With r²SCAN+rVV10, we obtain for amorphous InGaMgOx (In:Ga:Mg = 58:24:18) (remark: a learned potential made the glass) a harmonic phonon specific heat at 500 K of 0.493 J/(g K) and a harmonic phonon specific heat at 600 K of 0.508 J/(g K).
Calculations on tetragonal Y2VO8As in #119 with r2SCAN meta-GGA yield a highest phonon frequency ω_max of 957 1/cm, a highest zone-centre LO frequency of 953 1/cm, an average phonon frequency of 393 1/cm, a Debye temp. (from avg. phonon frequency) of 754 K, a widest phononic band gap of 263 1/cm and a zero-point energy correction of 73.1 meV atom⁻¹.